crystal  symmetry  system  theory  remark  result
HgIn2S4  Fd-3m  temperature: 300, grain: 20, mass of: Hg, mass: 24.3  Boltzmann equation in r2SCAN, with Hg's mass set to 24.3  -  orientationally averaged lattice thermal conductivity κ_lat with boundary scattering in 20 nm grains and the mass of one element changed (r²SCAN-BTE, T = 300 K) 1.17 W/(m·K)
triclinic Ga1 O3 P1 S1  P1  free carriers (electrons)  r2SCAN+SOC  -  Seebeck coefficient S at T = 900 K and doping concentration 1e+18 cm⁻³ -552 μV/K; Seebeck coefficient S at T = 900 K and doping concentration 1e+19 cm⁻³ -355 μV/K; Seebeck coefficient S at T = 900 K and doping concentration 1e+20 cm⁻³ -171 μV/K
hcp silver  P6₃/mmc  point defect Hf_Ag, 1 in 36  r2SCAN+SOC  doubtful: it includes the strain energy of another functional's geometry  substitution energy 0.5 eV
trigonal Au2 Ga1 Mg7  P3m1  -  r2SCAN  -  perceptual lightness L* 85; redness (a*) -3; b* -2; CIELAB chroma C* 4